Formula, Theory, Remark, ΔVth [V], Added thickness [angstrom], per-cation energy referenced to the corresponding crystalline oxide [eV]
"a-SiO2/(Al,Y)Ox/a-HfO2 (Al:Y = 50:50 in the interlayer)", r2SCAN, a learned potential made the glass, -0.181, 2.25, 0.143
amorphous SiO2/largely crystalline HfO2 with an oxide layer of 75% Na and 25% Tb, r2SCAN, a learned potential made the glass, -1.317, 1.817, -1.017
amorphous-SiO2/mostly crystalline HfO2 interface with an oxide layer of V and Ca in a 75:25 ratio, r2SCAN, a learned potential made the glass, -0.392, 3.243, -0.488
amorphous-SiO2/mostly crystalline HfO2 interface with an oxide layer of Ge and La in a 50:50 ratio, r2SCAN, a learned potential made the glass, -0.325, 2.819, -0.192
amorphous-SiO2/mostly crystalline HfO2 interface with an oxide layer of Ga and Nb in a 75:25 ratio, r2SCAN, a learned potential made the glass, 0.107, 2.370, 0.179